DFT results

PBE+D3(BJ) predicts that Ruddlesden–Popper Co2Sr3O5Cl2 (remark: doubtful; other calculations of this phase find no net moment) has a net magnetic moment of 3.03 μB/formula unit.
GGA-PBEsol predicts that Ir3Mn3Mo3SiGe2 (Imm2) (remark: doubtful; another spin order may be lower) has a total spin moment of 6.41 μB per formula unit.
r2SCAN+rVV10 predicts that CsCu3O4 (P4/mmm) has a M_tot per f.u. of 0.00 μB.
DFT-LDA gives CoFeB2 (Amm2) (remark: other calculations of this phase find no net moment) a total magnetic moment of 0.75 μB per formula unit.